Calculated properties

Task: estimate the r²SCAN result for Ca2FeIr2 (space group Immm).
Answer: ρλ along the worst axis 48.0 ×10⁻¹⁶ Ω m²

Q: What does r²SCAN give for Cr2Ni6Ru (space group C2/m)?
A: The ρλ along the worst axis is 19.4 ×10⁻¹⁶ Ω m².

Q: What does r²SCAN give for tetragonal Pt-Cu-Zn compound Pt15CuZn4 (space group P4/mmm, #123)?
A: The ρλ along the worst axis is 9.28 ×10⁻¹⁶ Ω m².

Q: What does r²SCAN give for orthorhombic Ti-Cu-Au compound TiCuAu2 (space group Pmmm, #47)?
A: The ρλ along the worst axis is 22.0 ×10⁻¹⁶ Ω m².